Calculated properties

Formula  Symmetry  Theory  Result
TiGe2O6  P-31m  DFT (r2SCAN)  unit cell volume (Z = 1) 86.22 Å³
TaAu3  P4/mmm  DFT (PBEsol)  unit cell volume 68.03 Å³; number of formula units Z 1; volume per atom 17.01 Å³
V2MoSe6  P-1  r2SCAN+rVV10  unit cell volume 366.9 Å³; number of formula units Z 2
ScPd5Al2  I4/mmm  DFT (r2SCAN)  cell volume V 238.9 Å³; number of atoms in the cell 16
PbFCl-type barium fluoroiodide  -  PBE0  cell volume V 177.5 Å³; number of formula units Z 2
LiLu4ScS8  F-43m  DFT (PBEsol)  unit cell volume (Z = 4) 1286 Å³; volume per atom 22.96 Å³
KTaS2  P63/mmc  DFT (r2SCAN)  cell volume (8 atoms) 158.5 Å³
Ti4VFe3  P4/mmm  DFT (r2SCAN)  cell volume 107.6 Å³; number of atoms in the cell 8; volume per atom 13.45 Å³
scheelite strontium tungstate  I41/a  PBE0  unit cell volume 354.7 Å³; number of atoms in the cell 24
Ag(HF)(NO3)  P212121  DFT (r2SCAN)  unit cell volume (Z = 4) 320.6 Å³
Pt3ScO6  Cmmm  DFT (r2SCAN)  volume of the conventional unit cell 233.0 Å³; number of formula units Z 2
CuTeSe4  P2/c  r2SCAN+rVV10  volume of the conventional unit cell (Z = 2) 303.8 Å³
Li3HF2  P-3m1  rev-vdW-DF2  cell volume V (Z = 1) 50.25 Å³
Ba2VO4  P21/c  r2SCAN+U  unit cell volume (28 atoms) 485.2 Å³
Mn3GeC  Cmcm  DFT (r2SCAN)  cell volume V (20 atoms) 236.4 Å³
ordered Ga0.75Al0.25As  R3m  DFT (PBEsol)  volume of the conventional unit cell (hexagonal axes, 24 atoms) 545.1 Å³; volume per atom 22.71 Å³
In(OH)3 (indium hydroxide)  R3c  DFT (r2SCAN)  unit cell volume (hexagonal axes) 389.8 Å³; number of formula units Z 6
C22H4F8O2  P-1  PET-MAD-S 1.6+D3(BJ) (machine-learned potential)  cell volume V 383.4 Å³; number of formula units Z 1
trigonal antimony triiodide  -  r2SCAN0  unit cell volume (hexagonal axes) 1129 Å³; number of atoms in the cell 24
GdPd2Ag  P4/mmm  DFT (r2SCAN)  unit cell volume 72.76 Å³; number of formula units Z 1
C3H9In  P42/n  r2SCAN+D3(BJ)  unit cell volume 1012 Å³; number of atoms in the cell 104
CoIr3Sb4Se4  R3  hybrid DFT (HSE06)  unit-cell volume (hexagonal axes, Z = 3) 696.1 Å³
MoAl  R-3m  PW91  unit cell volume (hexagonal axes, 6 atoms) 94.28 Å³; volume per atom 15.71 Å³
HgMg3S3Te  P3m1  MACE-MPA-0 (machine-learned potential)  volume of the conventional unit cell 215.3 Å³; number of formula units Z 1